| crystal | symmetry | system | theory | remark | result |
|---|---|---|---|---|---|
| NiGaCr4Se8 | F-43m | (111) surface, ending in Cr over Ni, from the bulk band edges | HSE | - | surface ionization potential (IP) 4.4 eV |
| Ta3B2 | P4/mbm | at T = 600 K | r²SCAN | metallic, and in good metals electrons carry most of the heat; by r2SCAN, their part is 79 W/(m K) at 300 K; the lattice part leaves out scattering by electrons, so may be too high | κL along a 58 W/m-K; κL along b 58 W/m-K; κph ∥ c 81 W/m-K |
| Y2Ag | Cmcm | - | r²SCAN | - | imaginary dielectric function ε2 (interband only) at 3 eV 7.1; imaginary dielectric function ε2 (interband only) at 5 eV 4.2 |
| Ag3VSe2S2 | Cmm2 | (201) slab, outermost layer Se, subsurface Se and 3 Ag, from the bulk band edges | HSE | - | CBM depth below vacuum 4.7 eV |
| Ba3Nb2O2(PO4)4 | P-1 | N on O's site, site 2i at 0.05 0.19 0.22, in the growth that favours it most | r2SCAN with HSE06 band edges | - | formation energy with the Fermi level at midgap 2.16 eV |
| SrBi6O4(PO4)4 | P-1 | O_i center, in the growth limit that most favours this defect | r2SCAN with HSE06 band edges | - | E_f(q = +4, EF = E_VBM) -0.11 eV; E_f(q = +3, EF = E_VBM) 0.23 eV; E_f(q = +2, EF = E_VBM) 0.97 eV; E_f(q = +1, EF = E_VBM) 1.79 eV; E_f(q = 0, EF = E_VBM) 2.77 eV; E_f(q = -1, EF = E_VBM) 5.37 eV |
| BaZnSe2 | Pnma | (001) slab, t_film = 15.2 Å | HSE | - | computed electronic band gap 2.6 eV |
| NbZnGa | Amm2 | - | r²SCAN | metallic, and in good metals electrons carry most of the heat | B/G 1.58; vl 5.90 km/s; shear-wave speed cs 3.46 km/s; Debye velocity 3.83 km/s; θD 463 K; κph,min 1.2 W/m-K |
| diamond cubic Si | Fd-3m | Au on Si's site next to S on Si's site | HSE | - | binding energy of the complex (EF at the VBM, > 0 is attractive) 1.08 eV; binding energy of the complex (EF at midgap, > 0 is attractive) 1.85 eV; binding energy of the complex (EF at the CBM, > 0 is attractive) 1.89 eV; binding energy of the complex (neutral pair from neutral constituents, > 0 is attractive) 2.18 eV |
| CdTe | F-43m | Li migration by the interstitial mechanism, zinc-blende, charge +1 | r²SCAN | - | ΔEm for 3D migration 0.30 eV |
| Na2MnGe2Se6 | I4/mcm | at T = 300 K | r2SCAN+rVV10 | - | κL along a in a single 100 nm grain 0.60 W/m-K; κL along b in a single 100 nm grain 0.60 W/m-K; single-grain lattice thermal conductivity κl (c axis, 100 nm grain) 1.2 W/m-K |
| Sc4NS2 | Cmmm | - | r²SCAN | - | DOS at EF 0.40 per eV per atom |
| P63mc ZnO(10-10) on P-3m1 Li2CeN2(0001) | - | - | r2SCAN+rVV10 with HSE06 band edges | - | valence band offset Ev(ZnO) − Ev(Li2CeN2) -1.30 eV; conduction band offset Ec(ZnO) − Ec(Li2CeN2) -1.46 eV |
| Mg4Ag5In | P4/mmm | - | r²SCAN | - | volume-specific absorption cross-section σ_abs/V of a small sphere in H₂O (400–700 nm) 11 μm²/μm³; volume-specific absorption cross-section σ_abs/V of a small sphere in H₂O (700–1350 nm) 3.5 μm²/μm³ |
| MgNb2O4 | Pbcm | - | r2SCAN + spin-orbit coupling | - | thermopower of the undoped material at 900 K assuming DOS-proportional scattering 764 uV/K |
| HfTiIr2Sb2 | Pm | - | r²SCAN | - | antimony 5s occupation number per atom 1.5; DOS-weighted average of E − E_VBM over occupied Sb 5s states -10.20 eV; antimony 5p occupation number per atom 3.6; DOS-weighted average of E − E_VBM over occupied Sb 5p states -3.76 eV |
| CdHgSTe | Pmm2 | ε_biax = +1.6% in the (001) plane | Stillinger-Weber (force field) | - | volume 29 Å³/atom |
| LaCoIr | C2/m | - | r²SCAN | - | abs(m_spin) on Co (SOC) 1.74 μ_B |
| SrZrCo2 | P4/mmm | - | PBEsol+SOC | - | net magnetic moment μ 0.2 μB/atom |
| AgGaTe2 | P-4m2 | holes | r2SCAN + spin-orbit coupling | The undoped crystal's own electrons and holes change the coefficient by 10 μV/K or more up to 10¹⁹ per cm³ at 300 K, up to 10¹⁹ at 600 K and up to 10²⁰ at 900 K, and the second set's often at heavier doping and lower temperature too. Those values, of which some even have their sign reversed, hang on the gap, and on giving electrons and holes the same relaxation time. r2SCAN usually makes a gap too narrow. HSE06 gives these bands a gap of 0.31 eV | Seebeck coefficient at 300 K and a carrier concentration of 1e+18 cm⁻³ -5 uV/K; Seebeck coefficient at 300 K and a carrier concentration of 1e+19 cm⁻³ 162 uV/K; Seebeck coefficient at 300 K and a carrier concentration of 1e+20 cm⁻³ 104 uV/K; Seebeck coefficient at 300 K and a carrier concentration of 1e+21 cm⁻³ 40 uV/K |
| C5H5CuIN3O | C2/c | - | r2SCAN+rVV10 | - | Cu-site Vzz -4.54 ×10²¹ V/m²; asymmetry parameter η of the Cu EFG tensor 0.87; Cu quadrupolar coupling constant CQ (absolute value) 24.2 MHz; highest-frequency Cu NQR line 13.5 MHz; O-site Vzz -14.1 ×10²¹ V/m²; asymmetry parameter η of the O EFG tensor 0.44 |
| Sc5PtCu2 | I4/mcm | - | r²SCAN | - | unscreened plasma energy of the conduction electrons 2.18 eV; lowest of the three principal unscreened plasma energies 1.50 eV; lowest plasmon excitation energy 12.74 eV; localized surface plasmon resonance quality factor −ε1/ε2 at 633 nm 0.30; absorptance averaged over the solar spectrum in the opaque limit 43 %; VLT (10 nm film) 36 % |
| K3Cu2F9 | R-3c | - | r²SCAN | - | enthalpy of formation -2.3 eV per atom |
| Ni2AlSi3 | P-4m2 | - | r²SCAN | - | computed electronic band gap 0.0 eV |